At the r2SCAN meta-GGA level, Hf2Fe3Ge [No. 194] shows a 5d-projected local density of states at the Fermi level per eV per hafnium atom of 0.37, a 3d-projected local density of states at the Fermi level per eV per iron atom of 0.34, a 4s-projected local density of states at the Fermi level per eV per germanium atom of 0.012 and a 4p-projected local density of states at the Fermi level per eV per germanium atom of 0.17.
According to r2SCAN meta-GGA, HfPtGa [No. 189] has a 5d-projected local density of states at the Fermi level per eV per hafnium atom of 0.28, a 5d-projected local density of states at the Fermi level per eV per platinum atom of 0.092, a 4s-projected local density of states at the Fermi level per eV per gallium atom of 0.011 and a 4p-projected local density of states at the Fermi level per eV per gallium atom of 0.096.
At the r2SCAN meta-GGA level, Fe3Zn22 [No. 12] shows a 3d-projected local density of states at the Fermi level per eV per iron atom of 0.89 and a 3d-projected local density of states at the Fermi level per eV per zinc atom of 0.006.
At the r2SCAN meta-GGA level, TiRhZn6 [No. 187] shows a 3d-projected local density of states at the Fermi level per eV per titanium atom of 1.43, a 4d-projected local density of states at the Fermi level per eV per rhodium atom of 0.60 and a 3d-projected local density of states at the Fermi level per eV per zinc atom of 0.010.
At the r2SCAN meta-GGA level, Zr8CuAg3 [No. 123] shows a 4d-projected local density of states at the Fermi level per eV per zirconium atom of 0.58, a 3d-projected local density of states at the Fermi level per eV per copper atom of 0.11 and a 4d-projected local density of states at the Fermi level per eV per silver atom of 0.033.
According to r2SCAN meta-GGA, Rh4AuGa3 [No. 123] has a 4d-projected local density of states at the Fermi level per eV per rhodium atom of 0.67, a 5d-projected local density of states at the Fermi level per eV per gold atom of 0.24, a 4s-projected local density of states at the Fermi level per eV per gallium atom of 0.014 and a 4p-projected local density of states at the Fermi level per eV per gallium atom of 0.085.
According to r2SCAN meta-GGA, Ca2AgAu2 [No. 71] has a 3d-projected local density of states at the Fermi level per eV per calcium atom of 0.43, a 4d-projected local density of states at the Fermi level per eV per silver atom of 0.034 and a 5d-projected local density of states at the Fermi level per eV per gold atom of 0.046.
According to r2SCAN meta-GGA, La2PtSi [No. 11] has a 5d-projected local density of states at the Fermi level per eV per lanthanum atom of 0.58, a 4f-projected local density of states at the Fermi level per eV per lanthanum atom of 0.069, a 5d-projected local density of states at the Fermi level per eV per platinum atom of 0.12 and a 3p-projected local density of states at the Fermi level per eV per silicon atom of 0.29.
According to r2SCAN meta-GGA, Mn2PdAu2 [C2/m] has a 3d-projected local density of states at the Fermi level per eV per manganese atom of 0.26, a 4d-projected local density of states at the Fermi level per eV per palladium atom of 0.17 and a 5d-projected local density of states at the Fermi level per eV per gold atom of 0.059.
At the r2SCAN meta-GGA level, Pd2Ag5Au4 [P2/m] shows a 4d-projected local density of states at the Fermi level per eV per palladium atom of 0.40, a 4d-projected local density of states at the Fermi level per eV per silver atom of 0.036 and a 5d-projected local density of states at the Fermi level per eV per gold atom of 0.095.
According to r2SCAN meta-GGA, MgIn2 [No. 63] has a 5s-projected local density of states at the Fermi level per eV per indium atom of 0.12 and a 5p-projected local density of states at the Fermi level per eV per indium atom of 0.39.
According to r2SCAN meta-GGA, Ba2Au3ZnIn4 [No. 115] has a 5d-projected local density of states at the Fermi level per eV per barium atom of 0.71, a 5d-projected local density of states at the Fermi level per eV per gold atom of 0.092, a 3d-projected local density of states at the Fermi level per eV per zinc atom of 0.011, a 5s-projected local density of states at the Fermi level per eV per indium atom of 0.053 and a 5p-projected local density of states at the Fermi level per eV per indium atom of 0.71.
At the r2SCAN meta-GGA level, Y3Ni8Rh [R-3m] shows a 4d-projected local density of states at the Fermi level per eV per yttrium atom of 0.41, a 3d-projected local density of states at the Fermi level per eV per nickel atom of 0.69 and a 4d-projected local density of states at the Fermi level per eV per rhodium atom of 0.44.
According to r2SCAN meta-GGA, La3YGe2C [No. 71] has a 5d-projected local density of states at the Fermi level per eV per lanthanum atom of 0.16, a 4f-projected local density of states at the Fermi level per eV per lanthanum atom of 0.028, a 4d-projected local density of states at the Fermi level per eV per yttrium atom of 0.14, a 4s-projected local density of states at the Fermi level per eV per germanium atom of 0.002, a 4p-projected local density of states at the Fermi level per eV per germanium atom of 0.084 and a 2p-projected local density of states at the Fermi level per eV per carbon atom of 0.16.
According to r2SCAN meta-GGA, CeEu2Si4 [No. 71] has a 5d-projected local density of states at the Fermi level per eV per cerium atom of 0.27, a 4f-projected local density of states at the Fermi level per eV per cerium atom of 1.42, a 5d-projected local density of states at the Fermi level per eV per europium atom of 0.51, a 4f-projected local density of states at the Fermi level per eV per europium atom of 0.67 and a 3p-projected local density of states at the Fermi level per eV per silicon atom of 0.16.
According to r2SCAN meta-GGA, Zr8Co2Ru [No. 12] has a 4d-projected local density of states at the Fermi level per eV per zirconium atom of 0.69, a 3d-projected local density of states at the Fermi level per eV per cobalt atom of 0.45 and a 4d-projected local density of states at the Fermi level per eV per ruthenium atom of 0.33.
According to r2SCAN meta-GGA, BaCaZn2Si2 [No. 164] has a 5d-projected local density of states at the Fermi level per eV per barium atom of 0.53, a 3d-projected local density of states at the Fermi level per eV per calcium atom of 0.12, a 3d-projected local density of states at the Fermi level per eV per zinc atom of 0.006 and a 3p-projected local density of states at the Fermi level per eV per silicon atom of 0.15.
According to r2SCAN meta-GGA, ThHg3 [P63/mmc] has a 6d-projected local density of states at the Fermi level per eV per thorium atom of 1.00, a 5f-projected local density of states at the Fermi level per eV per thorium atom of 0.34 and a 5d-projected local density of states at the Fermi level per eV per mercury atom of 0.023.
According to r2SCAN meta-GGA, NbVNi6 [No. 25] has a 4d-projected local density of states at the Fermi level per eV per niobium atom of 0.56, a 3d-projected local density of states at the Fermi level per eV per vanadium atom of 1.35 and a 3d-projected local density of states at the Fermi level per eV per nickel atom of 0.57.
At the r2SCAN meta-GGA level, PdPt3B2 [No. 6] shows a 4d-projected local density of states at the Fermi level per eV per palladium atom of 0.15, a 5d-projected local density of states at the Fermi level per eV per platinum atom of 0.17 and a 2p-projected local density of states at the Fermi level per eV per boron atom of 0.17.
According to r2SCAN meta-GGA, La2RuCu2 [C2/m] has a 5d-projected local density of states at the Fermi level per eV per lanthanum atom of 0.91, a 4f-projected local density of states at the Fermi level per eV per lanthanum atom of 0.077, a 4d-projected local density of states at the Fermi level per eV per ruthenium atom of 0.55 and a 3d-projected local density of states at the Fermi level per eV per copper atom of 0.11.
At the r2SCAN meta-GGA level, Ni4Ga3Si [R3] shows a 3d-projected local density of states at the Fermi level per eV per nickel atom of 0.28, a 4s-projected local density of states at the Fermi level per eV per gallium atom of 0.040, a 4p-projected local density of states at the Fermi level per eV per gallium atom of 0.14 and a 3p-projected local density of states at the Fermi level per eV per silicon atom of 0.15.
According to r²SCAN+rVV10, CrIrTe4 [No. 12] has a 3d-projected local density of states at the Fermi level per eV per chromium atom of 0.27, a 5d-projected local density of states at the Fermi level per eV per iridium atom of 0.56, a 5s-projected local density of states at the Fermi level per eV per tellurium atom of 0.013 and a 5p-projected local density of states at the Fermi level per eV per tellurium atom of 0.53.
At the r2SCAN meta-GGA level, Ni5Pt2Ga2 [No. 12] shows a 3d-projected local density of states at the Fermi level per eV per nickel atom of 1.14, a 5d-projected local density of states at the Fermi level per eV per platinum atom of 0.48, a 4s-projected local density of states at the Fermi level per eV per gallium atom of 0.061 and a 4p-projected local density of states at the Fermi level per eV per gallium atom of 0.19.
According to r2SCAN meta-GGA, Nb2PdGa [No. 123] has a 4d-projected local density of states at the Fermi level per eV per niobium atom of 0.90, a 4d-projected local density of states at the Fermi level per eV per palladium atom of 0.29, a 4s-projected local density of states at the Fermi level per eV per gallium atom of 0.009 and a 4p-projected local density of states at the Fermi level per eV per gallium atom of 0.16.
According to r2SCAN meta-GGA, Ni6CuZn [P-6m2] has a 3d-projected local density of states at the Fermi level per eV per nickel atom of 0.74, a 3d-projected local density of states at the Fermi level per eV per copper atom of 0.22 and a 3d-projected local density of states at the Fermi level per eV per zinc atom of 0.014.
At the r2SCAN meta-GGA level, Sc11Al2Ge8 [No. 139] shows a 3d-projected local density of states at the Fermi level per eV per scandium atom of 0.91, a 3p-projected local density of states at the Fermi level per eV per aluminum atom of 0.26, a 4s-projected local density of states at the Fermi level per eV per germanium atom of 0.009 and a 4p-projected local density of states at the Fermi level per eV per germanium atom of 0.12.
According to r2SCAN meta-GGA, Mg2Ru5GeB2 [No. 127] has a 4d-projected local density of states at the Fermi level per eV per ruthenium atom of 1.14, a 4s-projected local density of states at the Fermi level per eV per germanium atom of 0.015, a 4p-projected local density of states at the Fermi level per eV per germanium atom of 0.20 and a 2p-projected local density of states at the Fermi level per eV per boron atom of 0.17.
At the r2SCAN meta-GGA level, NbRh2 [No. 62] shows a 4d-projected local density of states at the Fermi level per eV per niobium atom of 0.69 and a 4d-projected local density of states at the Fermi level per eV per rhodium atom of 0.55.
At the r2SCAN meta-GGA level, Hf6MoSb2 [No. 189] shows a 5d-projected local density of states at the Fermi level per eV per hafnium atom of 0.62, a 4d-projected local density of states at the Fermi level per eV per molybdenum atom of 0.56, a 5s-projected local density of states at the Fermi level per eV per antimony atom of 0.005 and a 5p-projected local density of states at the Fermi level per eV per antimony atom of 0.065.
According to r2SCAN meta-GGA, Sr2Ag4InAl3 [P-4m2] has a 4d-projected local density of states at the Fermi level per eV per strontium atom of 0.58, a 4d-projected local density of states at the Fermi level per eV per silver atom of 0.064, a 5s-projected local density of states at the Fermi level per eV per indium atom of 0.045, a 5p-projected local density of states at the Fermi level per eV per indium atom of 0.52 and a 3p-projected local density of states at the Fermi level per eV per aluminum atom of 0.66.
According to r2SCAN meta-GGA, Ca2Au3Al4Si [No. 115] has a 3d-projected local density of states at the Fermi level per eV per calcium atom of 0.40, a 5d-projected local density of states at the Fermi level per eV per gold atom of 0.090, a 3p-projected local density of states at the Fermi level per eV per aluminum atom of 0.44 and a 3p-projected local density of states at the Fermi level per eV per silicon atom of 0.26.